DFT results

| crystal | space group | theory | result |
|---|---|---|---|
| monoclinic Ba<sub>5</sub>P<sub>2</sub> | C2/c | r2SCAN+rVV10 | ρλ along the worst axis 117 ×10⁻¹⁶ Ω m²; spin polarization P of the electric current 96 % |
| orthorhombic GaRu<sub>3</sub>Y<sub>3</sub> | Cmcm | DFT-r2SCAN | ρλ along the worst axis 29.4 ×10⁻¹⁶ Ω m² |
| rhombohedral Zn<sub>2</sub>Au<sub>4</sub>AgMg | R-3m | DFT-r2SCAN | ρλ along the worst axis 12.2 ×10⁻¹⁶ Ω m² |
| Nb5Ru6Sn | Immm | DFT-r2SCAN | ρλ along the worst axis 22.7 ×10⁻¹⁶ Ω m² |
| monoclinic Ce<sub>4</sub>CNH<sub>2</sub> | P2/m | DFT-r2SCAN | ρλ along the worst axis 86.3 ×10⁻¹⁶ Ω m² |
| tetragonal Cd<sub>2</sub>Au<sub>4</sub>Sr | I4/mmm | DFT-r2SCAN | ρλ along the worst axis 21.6 ×10⁻¹⁶ Ω m² |
| monoclinic Y<sub>7</sub>La<sub>5</sub> | C2/m | DFT-r2SCAN | ρλ along the worst axis 32.6 ×10⁻¹⁶ Ω m² |
| monoclinic ZnCuIr<sub>2</sub> | C2/m | DFT-r2SCAN | ρλ along the worst axis 12.1 ×10⁻¹⁶ Ω m² |
| monoclinic BiSn<sub>2</sub>Au<sub>6</sub> | C2/c | DFT-r2SCAN | ρλ along the worst axis 22.8 ×10⁻¹⁶ Ω m² |
| orthorhombic Pd<sub>6</sub>Ca<sub>5</sub>P<sub>6</sub> | Pmma | DFT-r2SCAN | ρλ along the worst axis 59.5 ×10⁻¹⁶ Ω m² |
| monoclinic AuCu<sub>2</sub>Ge<sub>4</sub> | C2/m | DFT-r2SCAN | ρλ along the worst axis 10.6 ×10⁻¹⁶ Ω m² |
| rhombohedral AlZn<sub>3</sub>Nb<sub>2</sub> | R-3m | DFT-r2SCAN | ρλ along the worst axis 16.9 ×10⁻¹⁶ Ω m² |
| Ag4Au3Zn4 | Imm2 | DFT-r2SCAN | ρλ along the worst axis 15.1 ×10⁻¹⁶ Ω m² |
| MgPd4Pt4 | I4/mmm | DFT-r2SCAN | ρλ along the worst axis 8.40 ×10⁻¹⁶ Ω m² |
| Sc2Zr | C2/m | DFT-r2SCAN | ρλ along the worst axis 33.5 ×10⁻¹⁶ Ω m²; spin polarization P of the electric current 14 % |
| TiTaPt6 | P4/mmm | DFT-r2SCAN | ρλ along the worst axis 19.1 ×10⁻¹⁶ Ω m² |
| monoclinic CsSrC<sub>2</sub>O<sub>6</sub> | C2/c | DFT-r2SCAN | ρλ along the worst axis 241 ×10⁻¹⁶ Ω m²; spin polarization P of the electric current -100 % |
| hexagonal Sn<sub>2</sub>NiZr<sub>3</sub>Hf<sub>3</sub> | P-62m | DFT-r2SCAN | ρλ along the worst axis 44.4 ×10⁻¹⁶ Ω m² |
| monoclinic ordered Y<sub>3</sub>PTe<sub>0.5</sub>Se<sub>1.5</sub> | C2/m | DFT-r2SCAN | ρλ along the worst axis 64.5 ×10⁻¹⁶ Ω m² |
| orthorhombic InCo<sub>2</sub>La<sub>5</sub> | Immm | DFT-r2SCAN | ρλ along the worst axis 28.3 ×10⁻¹⁶ Ω m² |
| monoclinic Ir<sub>3</sub>RuCo | C2/m | DFT-r2SCAN | ρλ along the worst axis 11.0 ×10⁻¹⁶ Ω m²; spin polarization P of the electric current -22 % |
| monoclinic AuY<sub>6</sub>Se<sub>5</sub> | C2/m | DFT-r2SCAN | ρλ along the worst axis 42.3 ×10⁻¹⁶ Ω m² |
| orthorhombic IrLaCa | Pnma | DFT-r2SCAN | ρλ along the worst axis 79.6 ×10⁻¹⁶ Ω m² |
| ScZn2In | P4/mmm | DFT-r2SCAN | ρλ along the worst axis 10.2 ×10⁻¹⁶ Ω m² |
| monoclinic Al<sub>2</sub>GaCu<sub>8</sub> | C2/m | DFT-r2SCAN | ρλ along the worst axis 9.65 ×10⁻¹⁶ Ω m² |
| orthorhombic In<sub>9</sub>Cu<sub>2</sub>Y<sub>3</sub> | Immm | DFT-r2SCAN | ρλ along the worst axis 34.2 ×10⁻¹⁶ Ω m² |
| monoclinic Sn<sub>2</sub>AlTi<sub>8</sub> | C2/m | DFT-r2SCAN | ρλ along the worst axis 58.7 ×10⁻¹⁶ Ω m² |
| tetragonal CoMo<sub>2</sub>B<sub>2</sub> | P4/mbm | DFT-r2SCAN | ρλ along the worst axis 15.9 ×10⁻¹⁶ Ω m² |
| tetragonal ZnPd<sub>6</sub>Y | P4/mmm | DFT-r2SCAN | ρλ along the worst axis 12.2 ×10⁻¹⁶ Ω m² |
| rhombohedral GaFe<sub>3</sub>N | R-3m | DFT-r2SCAN | ρλ along the worst axis 171 ×10⁻¹⁶ Ω m² |
| monoclinic Y<sub>3</sub>S<sub>4</sub> | C2/m | DFT-r2SCAN | ρλ along the worst axis 41.9 ×10⁻¹⁶ Ω m² |
| tetragonal AuTa<sub>8</sub> | I4/mmm | DFT-r2SCAN | ρλ along the worst axis 17.2 ×10⁻¹⁶ Ω m² |